DFT results

Formula	Space group	Method	Remark	Formation energy per atom [eV atom⁻¹]
tetragonal Al2Ti2Hf	P4/mbm	optB88-vdW	doubtful: it includes the strain energy of another functional's geometry	-0.31